First-principles data

Calculations on w-BN in P63mc (-0.8% biaxial strain in the (11-20) plane) with PBE+D2 yield a hole effective mass (harmonic mean over directions) of 0.698 m_e.
With a test of r2SCAN+U's magnetic order (no splitting calculated), we obtain for monoclinic NiTaO₄ in P2₁/c, No. 14 an average altermagnetic spin splitting (HSE06) of 0.000 eV.
With MACE-MPA-0 (machine-learned potential), we obtain for the rhombohedral VTiCN(11-20) surface in R3m, No. 160 (5.9 Å film) an E_surf of 2.51 J/m².
Calculations on orthorhombic ScAcO₃ in Imma, No. 74 with r2SCAN yield a ΔEf of -3.82 eV atom⁻¹.
Calculations on Ca7Hg3N2 in Cmmm with r2SCAN yield an atomic volume of 23.8 Å³ per atom.
Calculations on hexagonal diamond Si in P63/mmc (+1.5% biaxial strain in the (10-10) plane) with PBE yield an energy difference ΔE with respect to the unstrained lattice of 5.788 meV/atom and an average in-plane stress (σxx + σyy)/2 (tensile > 0) of 2.961 GPa.
With vdW-DF-cx, we obtain for trigonal RaPb₂Cl₆ in P321, No. 150 a ΔEf of -1.75 eV atom⁻¹.
Calculations on CdTe–ZnTe alloy (50% ZnTe) doped with P to 10^18 cm⁻³, grown at 650 °C, anion share 0.8 and a hydrogen partial pressure of 10^−1 bar, with a post-growth anneal at 400 °C with VASP (PBEsol) yield a log₁₀ of the hole density in cm⁻³ of 18.08, an acceptor depth of 0.0472 eV and a chemical potential excess over saturation of -0.179 eV.